We ran HSE06 on ZnSnSbP (Cc) and found that its computed band-gap energy is 0.86 eV. When FeLiO$_6$Pb$_2$ (R3, no. 146) is calculated with r2SCAN+rVV10, the net magnetization is 0.13 μ_B/atom. When Cs$_2$HgS$_8$Sb$_4$ (P-1, no. 2) is calculated with HSE06, the computed band-gap energy is 2.50 eV. We ran r2SCAN+rVV10 shifted to the HSE06 gap on AsCl$_6$K$_2$Tl (R3, no. 146) and found that its long-wavelength refractive index is 1.99, its high-frequency dielectric constant is 3.96, its refractive index at 589 nm is 2.11, its optical birefringence (λ → ∞) is 0.017, its double refraction for 589 nm light is 0.022 and its V-number is 8.8. When Ca$_5$Rh$_2$Sb (I4/mcm, no. 140) is calculated with r²SCAN, the Rh 4d orbital occupancy per atom is 9.0, the Rh 4d-band center vs. E$_F$ (occupied states) is -1.78 eV, the Sb 5s orbital occupancy per atom is 1.8, the Sb 5s-band center vs. E$_F$ (occupied states) is -9.42 eV, the Sb 5p orbital occupancy per atom is 4.8 and the Sb 5p-band center vs. E$_F$ (occupied states) is -2.55 eV. When SrMoF6 (R-3) is calculated with PET-OMat-S (machine-learned potential), the lowest zone-center optical phonon frequency (negative if imaginary) is 32.02 cm^-1. When GeAs2Se4 (R-3m) is calculated with r2SCAN+rVV10 shifted to the HSE06 gap, the computed excess of the optical onset over the energy gap is 0.09 eV, the photon energy at which the direct absorption coefficient reaches 10 μm⁻¹ is 1.12 eV, the direct-transition absorption coefficient α(589 nm) is 84 per μm and the ideal solar cell efficiency for a 0.5 μm thick absorber with direct absorption only is 26.0 %. When Br$_7$ISc$_3$ (Cm, no. 8) is calculated with HSE06, the computed spin-resolved band gap (one channel) is 3.88 eV.